DFT results

## SrVSeO6 (P-31c)
r2SCAN results
highest phonon frequency: 754 cm-1
mean phonon frequency: 385 cm-1
Debye temperature of the mean phonon frequency: 739 K
widest phonon gap: 20 cm-1
zero point energy: 71.6 meV/atom
isochoric specific heat at 298 K: 0.525 J/(g K)